With r2SCAN, we obtain for C14 Ru2Y a frequency of the highest optical mode at q = 0 neglecting LO–TO splitting of 251 cm⁻¹ and a lowest optic-mode frequency ω_opt,min of -5 cm⁻¹.